First-principles data

Crystal; Symmetry; Case; Method; Remark; Result
Ta2CrC3; P-3m1; Hf substituting for Cr, 1 in 8; r2SCAN+rVV10; -; "density of states within about 0.4 eV of the Fermi energy 0.264 states/eV per atom; spin polarization around the Fermi energy 4.06 %; net magnetic moment of the simulation cell (spin only) 16.86 Bohr magnetons; largest atomic spin magnetic moment 2.392 Bohr magnetons"
Sn3Si5C8; P3m1; -; r2SCAN+rVV10; -; density of states within about 0.4 eV of the Fermi energy 0.171 states/eV per atom
rhombohedral Ti2Al3Pt3; R-3m; superlattice period 2 + 2; OFR2; doubtful: the average over energy may be far from the value at the Fermi level itself, and can even change the other way; density of states within about 0.4 eV of the Fermi energy 0.625 states/eV per atom
orthorhombic Sn5Ge2Si3; Imm2; neutral germanium-site vacancy (V_{Ge}) (site 1 of 2), periodic cell with 30 atoms; HISS; -; density of states within about 0.4 eV of the Fermi energy 0.124 states/eV per atom
monoclinic Au2CuSn4; C2/m; neutral tin-site vacancy (V_{Sn}) (5-fold site), periodic cell with 28 atoms; HSE06; -; density of states within about 0.4 eV of the Fermi energy 0.345 states/eV per atom
D019 WIr3; P63/mmc; -; optB88-vdW; -; density of states within about 0.4 eV of the Fermi energy 0.564 states/eV per atom
rhombohedral Sc3Ag3VTe8; R-3m; -; HSE06; -; "density of states within about 0.4 eV of the Fermi energy 0.195 states/eV per atom; spin polarization around the Fermi energy 10.85 %; largest atomic spin magnetic moment 2.016 Bohr magnetons"
rhombohedral Hf2TaCo9; R-3m; +2.25% (0001) biaxial strain, out-of-plane dimension fixed; PBEsol; -; "density of states within about 0.4 eV of the Fermi energy 1.514 states/eV per atom; E_strained − E_unstrained 21.01 meV/atom; mean in-plane stress σ_∥ (positive = tensile) 11.74 GPa"
tetragonal TaPt6Ga; P4/mmm; -; HSEsol; -; density of states within about 0.4 eV of the Fermi energy 0.176 states/eV per atom
rhombohedral Y8GaSb3Te4; R-3m; -; PBEsol; -; density of states within about 0.4 eV of the Fermi energy 0.321 states/eV per atom
tetragonal NbZrGe2O8; P-42m; -; r²SCAN; -; density of states within about 0.4 eV of the Fermi energy 0.143 states/eV per atom
cubic LaGa2; Fd-3m; -; PBEsol; -; density of states within about 0.4 eV of the Fermi energy 0.578 states/eV per atom
rhombohedral Hf3ZrC2N2; R3m; neutral hafnium-site vacancy (V_{Hf}) (site 3 of 3), periodic cell with 32 atoms; TM; -; density of states within about 0.4 eV of the Fermi energy 0.172 states/eV per atom
orthorhombic TaTi15Ru12Cu4; Fmmm; -; r2SCAN+SOC; -; density of states within about 0.4 eV of the Fermi energy 0.546 states/eV per atom
tetragonal Fe3RuPt4; I4/mmm; -; HSE06; not the ground state; "density of states within about 0.4 eV of the Fermi energy 0.450 states/eV per atom; spin polarization around the Fermi energy -9.78 %; ω_max(Γ) of the simulation cell 238.6 cm⁻¹; largest atomic spin magnetic moment 3.536 Bohr magnetons"
tetragonal AuCu2; I41/amd; -; HISS; -; density of states within about 0.4 eV of the Fermi energy 0.198 states/eV per atom
orthorhombic V3Cr2W7; Immm; +3.6% (100) biaxial strain, out-of-plane dimension fixed; LDA; -; density of states within about 0.4 eV of the Fermi energy 0.590 states/eV per atom
hexagonal Lu3ScB8; P6/mmm; -; OFR2; -; density of states within about 0.4 eV of the Fermi energy 0.279 states/eV per atom
orthorhombic SnW2MoS8; Pmm2; -; rVV10; -; density of states within about 0.4 eV of the Fermi energy 0.213 states/eV per atom
Heusler FeCo2Ge; Fm-3m; Pd substituting for Fe, 1 in 8; r2SCAN+rVV10; -; "density of states within about 0.4 eV of the Fermi energy 0.317 states/eV per atom; spin polarization around the Fermi energy -1.15 %; net magnetic moment of the simulation cell (spin only) 44.27 Bohr magnetons; largest atomic spin magnetic moment 3.132 Bohr magnetons"
Ti3PtSe6; R-3; neutral Pt-on-Ti antisite (site 2 of 2), 30-atom cell; HSE12s; doubtful: the average over energy may be far from the value at the Fermi level itself, and can even change the other way; density of states within about 0.4 eV of the Fermi energy 0.344 states/eV per atom
tetragonal Mg3Pt4Zn; I4/mmm; -; PBEsol; -; density of states within about 0.4 eV of the Fermi energy 0.248 states/eV per atom
tetragonal LiZr3; I4/mmm; -; PBEsol; -; density of states within about 0.4 eV of the Fermi energy 1.020 states/eV per atom
trigonal TaMo3S7Te; P3m1; -; r2SCAN+SOC; -; density of states within about 0.4 eV of the Fermi energy 0.214 states/eV per atom